DFT results

## monoclinic VWAs4 (Cm, No. 8)
r2SCAN meta-GGA results
ΔE_hull: 0.0 meV per atom
E_coh per atom: 4.29 eV/atom
total DOS at the Fermi energy: 0.27 per eV per atom
γ_band: 3.84 mJ/(mol K²)
mass density: 8.91 g/cm^3
formation enthalpy with spin-orbit coupling: -0.256 eV/atom

## tetragonal SrBe2N2 (I4/mcm, No. 140)
r²SCAN, quasi-harmonic to first order, at constant pressure, with the electrons' part, if any results
CP (r²SCAN, T = 300 K): 79.0 J/(mol K)

## MgTi (P4/nmm)
PBEsol+DMFT results
Sommerfeld constant: 4.056 mJ/(mol K²)

## Cu2Au3Zn4 (Immm)
r2SCAN meta-GGA results
ΔE_hull: 95 meV per atom
E_coh per atom: 2.75 eV/atom
total DOS at the Fermi energy: 0.33 per eV per atom
γ_band: 6.93 mJ/(mol K²)
mass density: 12.11 g/cm^3
formation enthalpy with spin-orbit coupling: -0.100 eV/atom